CrGe₂F₆ [C2/c] by r2SCAN with spin–orbit coupling => m_orb(Cr) for M ∥ b -0.032 μB
Sn₂Sb [I4/mmm] by r2SCAN+rVV10 => λ at the reflectance dip 720 nm, R_min at the reflectivity dip 76 %
ScMoO₄ [Pbcn] by r2SCAN+U => effective mass of electrons along the crystallographic c axis 2.1 mₑ, effective electron mass in the a direction 2.3 mₑ, electron mass parallel to the b-axis 3.0 mₑ
CoSb2O4 [P42/m], (100) surface, ending in SbO2 (out of Sb2O2) over Sb, O, O, 2 Co, O, O, Sb, SbO2, Sb2O2 and O, from the bulk band edges by r2SCAN+U => surface ionisation energy 6.49 eV